Computed values

Pt3Sn2Pb in #155 | r2SCAN meta-GGA | volume of the unit cell (hexagonal axes): 753.9 Å³ | number of atoms in the cell: 36
BiCrO3 in #46 | r2SCAN+U | volume of the unit cell (Z = 4): 239.0 Å³
In2Al2N3As in #25 | HSE06 hybrid DFT | volume of the unit cell: 122.1 Å³ | number of atoms in the cell: 8
Y2BiC2 in #139 | r2SCAN meta-GGA | volume of the unit cell: 206.9 Å³ | number of atoms in the cell: 10
Co2AuCuSn4 in #164 | HSE06 hybrid DFT | volume of the unit cell (8 atoms): 146.5 Å³ | volume per atom: 18.32 Å³
C15 ZrZn2 in Fd-3m | WC | volume of the unit cell (24 atoms): 385.0 Å³ | volume per atom: 16.04 Å³
Sr2EuCu2NbO8 in #140 | r2SCAN+U | volume of the unit cell (56 atoms): 698.9 Å³
CaCoRhSi2 in #119 | r2SCAN meta-GGA | volume of the unit cell (Z = 2): 157.2 Å³
body-centered cubic Na | DFT (PBEsol) | volume of the unit cell (2 atoms): 71.60 Å³
ordered Ge0.125Si0.875 in #25 | r2SCAN meta-GGA | volume of the unit cell (8 atoms): 163.6 Å³
Ti2I5Br in Amm2 | optB88-vdW | volume of the unit cell (16 atoms): 552.1 Å³
Fe7Co2 in #164 | r2SCAN meta-GGA | volume of the unit cell: 103.1 Å³ | number of atoms in the cell: 9
ZrBe2 in Fd-3m | DFT (PBE) | volume of the unit cell: 312.5 Å³ | number of atoms in the cell: 24
Sr2ZrSnO6 in #123 | rigid-ion Morse (force field) | volume of the unit cell: 139.5 Å³ | number of formula units Z: 1
CsTh2N3 in P-3m1 | r2SCAN+rVV10 | volume of the unit cell: 122.6 Å³ | number of atoms in the cell: 6 | volume per atom: 20.44 Å³
Si6C4SnGe in #1 | PET-OMat-S (machine-learned potential) | volume of the unit cell: 166.4 Å³ | number of formula units Z: 1
Pr4N2F in R-3m | DFT (PBEsol) | volume of the unit cell (hexagonal axes): 426.9 Å³ | number of formula units Z: 3
Ba2RuZnO6 in #225 | r2SCAN meta-GGA (remark: not the ground state) | volume of the unit cell (40 atoms): 525.1 Å³
MnMo5 in #65 | PET-OMat-S (machine-learned potential) (remark: not the ground state) | volume of the unit cell (Z = 2): 180.3 Å³
AlIrAgCu in P3m1 | PET-MAD-S 1.6 (machine-learned potential) | volume of the unit cell (Z = 1): 57.75 Å³
Mn2O3 in #61 | BEEF-vdW | volume of the unit cell: 867.2 Å³ | number of atoms in the cell: 80
Zr3NbGa2C2 in P3m1 | r2SCAN meta-GGA | volume of the unit cell: 130.3 Å³ | number of atoms in the cell: 8
KTbSe4 in P4/nbm | r2SCAN meta-GGA | volume of the unit cell (Z = 2): 325.0 Å³
Ge3As2P in C2/m | r2SCAN+rVV10 | volume of the unit cell: 551.5 Å³ | number of formula units Z: 4
Y2Rh3Ge in R-3m | MACE-MPA-0 (machine-learned potential) | volume of the unit cell (hexagonal axes, 18 atoms): 326.8 Å³ | volume per atom: 18.15 Å³
NpP in P-6m2 | AM05 | volume of the unit cell: 41.58 Å³ | number of atoms in the cell: 2 | volume per atom: 20.79 Å³
AgIn3As2Te2 in #115 | r2SCAN+rVV10 | volume of the unit cell (Z = 1): 245.4 Å³
CaMgAsCl in #166 | r2SCAN+D3(BJ) | volume of the unit cell (hexagonal axes, Z = 6): 580.9 Å³
ScInTe2H2 in Pmm2 | DFT-LDA | volume of the unit cell: 111.2 Å³ | number of formula units Z: 1 | volume per atom: 18.54 Å³
orthorhombic PrGaO3 | r2SCANh | volume of the unit cell: 232.0 Å³ | number of atoms in the cell: 20 | volume per atom: 11.60 Å³
Sr2TiZrO6 in #123 | DFT (PBE) | volume of the unit cell: 134.2 Å³ | number of formula units Z: 1
PbCd3Zn2Se6 in #8 | PET-OMat-S (machine-learned potential) | volume of the unit cell: 677.3 Å³ | number of formula units Z: 2